Calculated properties

RhGeTe3 (R-3, no. 148), point defect Br_Te; r2SCAN+rVV10 with HSE06 band edges; emission width at 300 K (electron capture at charge 0) 0.21 eV
rock-salt PbTe (Fm-3m), Pb on Te's site; r2SCAN+rVV10 with HSE06 band edges; emission width at 300 K (hole capture at charge +3) 0.22 eV
La2O2Se (lanthanum oxyselenide) (P-3m1, no. 164), point defect N_O; r2SCAN with HSE06 band edges; emission width at 300 K (electron capture at charge 0) 0.44 eV
Sr3MgPtO6 (R-3c, no. 167), point defect Li_Sr; r2SCAN with HSE06 band edges (remark: further charges may be stable); emission width at 300 K (electron capture at charge 0) 0.56 eV
ScGa3N4 (Cm, no. 8), point defect C_N, site at 0.31 0 0.3, multiplicity 2, Wyckoff letter a; r2SCAN with HSE06 band edges; emission width at 300 K (electron capture at charge 0) 0.42 eV
Mg3TeSe2 (Cc, no. 9), point defect V_Te; r2SCAN+rVV10 with HSE06 band edges (remark: further charges may be stable); emission width at 300 K (hole capture at charge 0) 0.57 eV
Ga2SiSe (I-42d), Si vacancy; r2SCAN with HSE06 band edges (remark: further charges may be stable); emission width at 300 K (electron capture at charge -1) 0.26 eV
Ba3SrO4 (Cmmm, no. 65), point defect N_O, site multiplicity 4, Wyckoff letter h, frac. coords 0.26 0 0.5; r2SCAN with HSE06 band edges; emission width at 300 K (hole capture at charge -1) 0.52 eV
rhombohedral BiI3 (R-3), Eu on Bi's site; r2SCAN+rVV10 with HSE06 band edges (remark: further charges may be stable); emission width at 300 K (electron capture at charge 0) 0.30 eV
tetragonal perovskite barium titanate, point defect As_O, crystallographic site 1b, atomic coordinates (0.5, 0.5, 0.04); r2SCAN with HSE06 band edges (remark: further charges may be stable; By its imaginary polar vibration the perfect crystal would distort at 0 K, and these numbers are for the undistorted form); emission width at 300 K (hole capture at charge -1) 0.53 eV
WO(P2O7) (C2/m), Cl on O's site, site 4i at 0.01 0 0.76; r2SCAN+rVV10 with HSE06 band edges (remark: further charges may be stable); emission width at 300 K (hole capture at charge 0) 0.67 eV
AlTaO4 (aluminum tantalate) (C2/m, no. 12), point defect Al_Ta; r2SCAN with HSE06 band edges; emission width at 300 K (electron capture at charge -1) 0.76 eV
alpha-silicon nitride (P31c, no. 159), point defect As_i; r2SCAN with HSE06 band edges (remark: further charges may be stable); emission width at 300 K (electron capture at charge +1) 0.76 eV